First-principles data

Compound	Symmetry	Case	Method	Remark	Result
monoclinic NbTe2(10-1) on cubic CdSe(110)	-	-	r²SCAN+rVV10	this method failed a lab check: work of separation	interfacial work of separation 0.153 J m-2
Zn3Mo2O9(001)	P21/m	top layer O, then O and Mo	r²SCAN	-	direction-averaged surface stress (tensile positive) 1.2 N/m
YSc	Pmma	-	r²SCAN	-	net magnetic moment μ 0.69 μ_B/atom
SrMn(SeO4)2	R-3	-	r²SCAN+U	-	μ_Mn 4.30 Bohr magnetons
LaMnCoSi2	I-4m2	-	r²SCAN	-	C11 186 GPa; C12 40.5 GPa; C13 65.2 GPa; C33 168 GPa; C44 100 GPa; C66 85.0 GPa
tetragonal TiSb2(101) on cubic BP(110)	-	-	r²SCAN+rVV10	-	shortest interatomic distance across the interface 2.39 Å; interfacial dipole -0.696 eV
CaScIrO6(0001)	P-31c	top layer half a plane of Ca, then 3 O	r²SCAN	-	direction-averaged surface stress (tensile positive) -1.9 N/m
CdPb7Te8	R3m	-	r²SCAN	-	ΔE_f -0.34 eV/atom
Ti5Ge4	Pnma	600 K	r²SCAN	metallic, and in good metals electrons carry most of the heat; by PBEsol, their part is 6.9 W/(m K) at 300 K; the lattice part leaves out scattering by electrons, so may be too high	a-axis lattice thermal conductivity 2.9 W/m·K; lattice thermal conductivity along the b axis 2.5 W/m·K; κ_L along c 2.8 W/m·K
BaMnO3	P63cm	-	r²SCAN+U	-	electric field gradient V_zz at Ba 10.3 ×10²¹ V/m²; electric field gradient asymmetry η at the barium nucleus 0.10; Ba quadrupolar coupling constant C_Q (absolute value) 58.7 MHz; frequency of the uppermost Ba NQR line 29.4 MHz
Sn(C2H6)(HF)2F2·2H2O(-111)	P1	-	r²SCAN+rVV10	perhaps lowered by a distortion	surface energy 0.31 J m-2
LiEuPSe4	Ama2	-	PBEsol+U	-	largest longitudinal piezoelectric stress constant 0.56 C m⁻²; max. longitudinal piezo coefficient d 15.7 pC/N; maximum shear piezoelectric coefficient d 32.6 pC/N; magnitude of the hydrostatic piezoelectric strain constant 3.2 pC/N; max. longitudinal piezo voltage constant g 149 mV m/N; maximum k_t² 5.2 %